Simulation summary

1. BaO(001) (rock salt structure)–Ir(001) interface: r2SCAN+rVV10 (remark: this method failed a lab check: a work of adhesion's change between two substrates) interfacial work of separation 1.38 J m⁻², interfacial work of adhesion (bounded above by 2γ of the metal) 1.38 J m⁻², contact angle 128 degrees
2. PrHg(110) [Pm-3m]/W(110) [Im-3m]: r2SCAN+rVV10 interfacial work of separation 2.97 J m⁻², shortest film–substrate distance 2.82 Å, work function difference (PrHg minus W) -1.61 eV
3. InP(111)B [F-43m]/Bi2Te2S(0001) [R-3m]: r2SCAN+rVV10 interfacial work of separation 0.371 J m⁻², shortest film–substrate distance 3.28 Å
4. WB(112) (α-MoB structure)–Bi(0001) interface: r2SCAN+rVV10 interfacial work of separation 1.06 J m⁻², contact angle 0 degrees, equilibrium interface separation deq 2.43 Å
5. AlN(11-20) [P63mc]/BiGaO3(100) [Pcca], coincidence cell 3: r2SCAN+rVV10 interfacial work of separation 3.05 J m⁻², shortest film–substrate distance 1.75 Å, interfacial dipole shift -0.281 eV
6. Ag(110) [Fm-3m]/SrGa4O7(110) [C2/c]: r2SCAN+rVV10 (remark: this method failed a lab check: work of separation) interfacial work of separation 1.25 J m⁻²
7. Au(111) [Fm-3m]/C(111) [Fd-3m]: r2SCAN+rVV10 (remark: this method failed a lab check: work of separation) interfacial work of separation 0.829 J m⁻²
8. IrO2(100) [P42/mnm]/RbPrSe2(10-14) [R-3m]: r2SCAN+rVV10 (remark: this method failed a lab check: work of separation) interfacial work of separation 1.43 J m⁻²
9. Ba2TiSi2O8(110) [P4bm]/CaCN2(11-20) [R-3m]: r2SCAN+rVV10 interfacial work of separation 1.19 J m⁻², shortest film–substrate distance 1.96 Å, interfacial dipole shift 0.60 eV
10. InGaAs2(001) [P-4m2] [zincblende (100)]/LaOBr(001) [P4/nmm]: r2SCAN+rVV10 interfacial work of separation 0.423 J m⁻², shortest film–substrate distance 2.98 Å, interfacial dipole shift 0.117 eV
11. PbTe(111) [Fm-3m]/Ta2O5(110) [C2/c]: r2SCAN+rVV10 interfacial work of separation 0.67 J m⁻², shortest film–substrate distance 2.36 Å, interfacial dipole shift -0.35 eV
12. CuAlO2(10-10) [P63/mmc]/NaBr(100) [Fm-3m]: r2SCAN+rVV10 interfacial work of separation 0.311 J m⁻², shortest film–substrate distance 2.77 Å, interfacial dipole shift 0.432 eV
13. V2C(111) [Pbcn]/MoTe2(001) [P21/m]: r2SCAN+rVV10 interfacial work of separation 1.88 J m⁻², shortest film–substrate distance 2.60 Å, work function difference (V2C minus MoTe2) -0.92 eV
14. Yb3Si5(10-10) [P-62m]/BeO(10-10) [P63mc]: r2SCAN+rVV10 (remark: this method failed a lab check: work of separation) interfacial work of separation 1.17 J m⁻²
15. InN(0001)A [P63mc]/ZrO2(111) [Fm-3m]: r2SCAN+rVV10 interfacial work of separation 2.21 J m⁻², shortest film–substrate distance 2.09 Å
16. Ta3AlC2(0001) [P63/mmc]/W(110) [Im-3m], coincidence cell 2: r2SCAN+rVV10 interfacial work of separation 6.52 J m⁻², shortest film–substrate distance 2.77 Å, work function difference (Ta3AlC2 minus W) 0.0904 eV
17. MoO3(100) [Pnma]/HgCdTe2(100) [P-4m2] [zincblende (110)]: r2SCAN+rVV10 interfacial work of separation 0.182 J m⁻², shortest film–substrate distance 2.91 Å, interfacial dipole shift 1.12 eV
18. CaS(100) [Fm-3m]/Ba2ZnO3(001) [C2/c]: r2SCAN+rVV10 interfacial work of separation 0.717 J m⁻², shortest film–substrate distance 2.24 Å, interfacial dipole shift 0.808 eV
19. Na2PtO2(001) [Immm]/LiNbO2(0001) [P63/mmc]: r2SCAN+rVV10 interfacial work of separation 1.68 J m⁻², shortest film–substrate distance 1.78 Å, interfacial dipole shift 0.72 eV
20. AlP(111)A [F-43m]/TeO2(110) [P41212]: r2SCAN+rVV10 interfacial work of separation 1.57 J m⁻², shortest film–substrate distance 1.71 Å, interfacial dipole shift -0.0241 eV
21. Au(100) [Fm-3m]/IrAs3(100) [Im-3]: r2SCAN+rVV10 (remark: this method failed a lab check: work of separation) interfacial work of separation 1.78 J m⁻²
22. Mg2PN3(100) [Cmc21]/LaGaO3(110) [Pnma]: r2SCAN+rVV10 interfacial work of separation 1.72 J m⁻², shortest film–substrate distance 1.95 Å, interfacial dipole shift 0.13 eV
23. Ba2PbO4(112) [I4/mmm]/InN(0001)A [P63mc]: r2SCAN+rVV10 interfacial work of separation 1.78 J m⁻², shortest film–substrate distance 1.39 Å
24. Cu2ZnGeS4(103) [I-42m]/Zr3GeO8(103) [I-42m], coincidence cell 2: r2SCAN+rVV10 interfacial work of separation 1.36 J m⁻², shortest film–substrate distance 1.96 Å, interfacial dipole shift 0.923 eV